First-principles data

We ran PET-OMat-S (machine-learned potential) on Ga₆PAs₂Sb₃ (Pm, no. 6) and found that its unit-cell volume (12 atoms) is 316.1 Å³ and its volume per atom is 26.34 Å³.
We ran PET-OMAD-S (machine-learned potential) on Hg₃ZnS₂Se₂ (Cmm2, no. 35) and found that its unit cell volume is 404.3 Å³ and its number of formula units Z is 2.
When ordered AlAs₀.₂Sb₀.₈ (I-4, no. 82) is calculated with r2SCAN meta-GGA, the unit-cell volume (20 atoms) is 561.6 Å³ and the volume per atom is 28.08 Å³.
We ran LDA+U on marcasite-type FeSe2 (Pnnm) and found that its unit-cell volume (6 atoms) is 95.14 Å³.
When Co₃In₂Bi₂ (C2/m, no. 12) is calculated with SevenNet-0 (machine-learned potential), the conventional cell volume is 269.3 Å³, the number of atoms in the cell is 14 and the volume per atom is 19.23 Å³.
We ran r2SCAN+rVV10 on Si₃C₂ (I4₁/amd, no. 141) and found that its conventional cell volume is 234.8 Å³ and its number of formula units Z is 4.
When Li2Yb5O4(BO3)3 (P21/m) is calculated with r2SCAN meta-GGA, the cell volume V (46 atoms) is 534.1 Å³.
We ran DFT (PBEsol) on In₃Ga₂As₄P (Cm, no. 8) and found that its volume of the unit cell is 505.9 Å³ and its number of formula units Z is 2.
We ran r2SCAN meta-GGA on LiFe₂MoO₆ (R3, no. 146) and found that its unit cell volume (hexagonal axes) is 304.5 Å³ and its number of formula units Z is 3.
We ran DFT (PBEsol) on GaAlP₂ (P-4m2, no. 115) and found that its cell volume is 81.19 Å³ and its number of formula units Z is 1.
We ran DFT (PBEsol) on indium monochloride (InCl) (Cmcm, no. 63) and found that its cell volume V is 220.5 Å³ and its number of atoms in the cell is 8.
We ran MACE-MPA-0 (machine-learned potential) on Pb₂SeS (P-4m2, no. 115) and found that its unit-cell volume is 154.6 Å³ and its number of formula units Z is 1.
When SrInN (P4/nmm) is calculated with DFT (PBEsol), the volume of the conventional unit cell is 121.6 Å³ and the number of formula units Z is 2.
When Y₄Au₃Li (P4/mmm, no. 123) is calculated with PET-OMat-S (machine-learned potential), the unit cell volume (8 atoms) is 190.8 Å³.
When MnSb₄O₁₂ (P1, no. 1) is calculated with r2SCAN+U, the unit-cell volume (Z = 1) is 200.6 Å³ and the volume per atom is 11.80 Å³.
When Ir₂Pd (I4/mmm, no. 139) is calculated with DFT (PBE), the unit-cell volume (Z = 2) is 88.75 Å³.
We ran DFT (PBEsol) on La₂Pd₂Ag (Cmmm, no. 65) and found that its cell volume is 235.3 Å³, its number of formula units Z is 2 and its volume per atom is 23.53 Å³.
We ran r2SCAN meta-GGA on Cd₂Hg₅S₄Se₃ (R3m, no. 160) and found that its cell volume V (hexagonal axes, 42 atoms) is 1152 Å³.
We ran r2SCAN+rVV10 on Tl3La2ScTe6 (C2/m) and found that its unit cell volume (Z = 2) is 846.0 Å³ and its volume per atom is 35.25 Å³.
We ran HSE06+D3 on Y₂CBr₂ (C2/m, no. 12) and found that its conventional cell volume (Z = 2) is 239.7 Å³.
When Al₃P₂As (C222, no. 21) is calculated with PET-OMat-S (machine-learned potential), the cell volume (24 atoms) is 521.2 Å³ and the volume per atom is 21.72 Å³.
We ran PET-MAD-S 1.6 (machine-learned potential) on Si₅GeN₈ (R-3m, no. 166) and found that its unit cell volume (hexagonal axes) is 357.0 Å³ and its number of formula units Z is 3.
When NiC₈H₁₂S₄ (P-1, no. 2) is calculated with r2SCAN+rVV10, the volume of the conventional unit cell is 271.2 Å³ and the number of atoms in the cell is 25.
We ran AM05 on In₂CO (P3m1, no. 156) and found that its unit cell volume (Z = 1) is 65.69 Å³.